Calculated properties

Task: estimate the r2SCAN+rVV10 result for an I4/mmm ZrH₂(101)/Pm-3m Sr₃BiN(110) junction.
Answer: shortest interfacial contact distance 2.44 Å

Task: estimate the r2SCAN+rVV10 result for AlCuTeS [Cc, No. 9].
Answer: computed smallest valence-to-conduction band separation at the same k-point 1.81 eV

Task: estimate the r²SCAN result for Ga₂Ta₃N [P4₁32, No. 213].
Answer: crystal density 13.60 g/cm³, energy relative to competing phases 52 meV atom⁻¹, cohesive energy 6.34 eV/atom and electronic DOS g(EF) 0.26 per eV per atom

As measured, ZnS (phase not stated) has a defect level above the valence band of 1.2 eV (for Cu, acceptor, approximate). As measured, ZnS (zinc blende, F-43m) has a defect level above the valence band of 1.2 eV (for Cu, acceptor).
Q: What does HSE06 give for Cu on Zn's site in 15R-ZnS [R3m] (site 3a at 0 0 0)?
A: The acceptor level (0/−) above Ev is 1.08 eV and the acceptor level (0/−) below Ec is 2.34 eV.

Q: What does r2SCAN + SOC give for C₅H₁₂N₂O₃ [P2/c, No. 13]?
A: The valence-band spin-splitting energy is 0.00 meV, the VB spin-splitting coefficient α is 0.00 eV Å, the spin-orbit-induced spin splitting in the conduction band is 0.00 meV and the spin-splitting parameter α of the conduction band is 0.00 eV Å.

Q: What does r²SCAN give for Sn₄FeY₂ [Amm2, No. 38]?
A: The resistivity–mean free path product along the worst axis is 85.1 ×10⁻¹⁶ Ω m².

Task: estimate the r²SCAN result for AlInSc₂ [Fm-3m, No. 225].
Answer: computed band gap 0.00 eV

Q: What does r²SCAN give for NiHf₂Si₂ [C2/m, No. 12] (remark: metallic, and in good metals electrons carry most of the heat)?
A: The bulk-to-shear modulus ratio is 1.96, the compressional wave velocity is 5.40 km/s, the shear sound velocity is 2.97 km/s, the Debye velocity is 3.31 km/s, the θ_Debye is 396 K and the minimum phonon thermal conductivity is 1.0 W/m-K.

Q: What does r2SCAN+rVV10 give for CuCsPS₄ [I4/mcm, No. 140]?
A: The magnitude of the S quadrupole coupling constant is 27.7 MHz and the highest ν_NQR(S) is 14.6 MHz.

Q: What does PBEsol give for SnIn₃Ba₂ [Cm, No. 8] (fixed Sr₂In₃Sn cell)?
A: The electron-phonon resistivity at 300 K is 91.8 micro-ohm cm.

Q: What does r²SCAN give for AlCoY₃S₇ [P6₃, No. 173]?
A: The electric field gradient Vzz at Al is -0.24 ×10²¹ V/m², the Al-site field-gradient asymmetry parameter is 0.00, the magnitude of the Al quadrupole coupling constant is 0.857 MHz and the highest ν_NQR(Al) is 0.257 MHz.

Task: estimate the r²SCAN result for MnCoGe [P63/mmc].
Answer: computed band gap 0.00 eV

Task: estimate the r²SCAN result for Al₈Co₂Nd [Pbam, No. 55].
Answer: Nd 5d orbital occupancy per atom 2.5, DOS-weighted average of E − EF over occupied Nd 5d states -2.93 eV, Co 3d orbital occupancy per atom 8.1, DOS-weighted average of E − EF over occupied Co 3d states -2.18 eV, Al 3p orbital occupancy per atom 2.2 and DOS-weighted average of E − EF over occupied Al 3p states -4.01 eV

Task: estimate the SCAN+rVV10 result for V₂LuLaO₈ [I-4m2, No. 119] (superlattice with 1/1 periodicity).
Answer: computed band gap 3.29 eV

Task: estimate the r²SCAN result for Ga₃Au₃Y [P2₁/m, No. 11].
Answer: N_4d(EF) of Y in states/(eV·Y atom) 0.64, N_5d(EF) of Au in states/(eV·Au atom) 0.094, N_4s(EF) of Ga in states/(eV·Ga atom) 0.081 and N_4p(EF) of Ga in states/(eV·Ga atom) 0.38

Task: estimate the r2SCAN+rVV10 result for RhCeRbS₃ [P2₁/m, No. 11].
Answer: electric field gradient Vzz at Rb -3.29 ×10²¹ V/m², Rb-site field-gradient asymmetry parameter 0.24, magnitude of the Rb quadrupole coupling constant 10.6 MHz, highest ν_NQR(Rb) 5.37 MHz, electric field gradient Vzz at Rh -6.48 ×10²¹ V/m² and Rh-site field-gradient asymmetry parameter 0.79